## trigonal Ca₂Al₂Se₅ (P3̄m1)
r2SCAN+D3(BJ) results
lowest ω_opt(Γ) (< 0 if imaginary): 38.75 cm⁻¹
mean phonon thermal conductivity κph at a temperature of 300 K: 8.475 W m⁻¹ K⁻¹
lattice thermal conductivity κ⊥ (normal to c) at 300 K: 12.14 W m⁻¹ K⁻¹
lattice thermal conductivity parallel to c (300 K): 1.148 W m⁻¹ K⁻¹
Tr(κL)/3 at 300 K with zero isotopic mass variance: 8.928 W m⁻¹ K⁻¹

## monoclinic Sn₃AsTeS (P2₁/m)
r2SCAN+rVV10 results
stiffness matrix element C44: 16.3 GPa
stiffness matrix element C55: 4.1 GPa
stiffness matrix element C66: 21.0 GPa
stiffness matrix element C15: -0.5 GPa
stiffness matrix element C25: 0.5 GPa
stiffness matrix element C35: 3.1 GPa